Simulation summary

GGA-PBEsol predicts that BaTa₂S₆ (C2/m, #12) has a cell volume of 472.7 Å³ and a number of atoms in the cell of 18.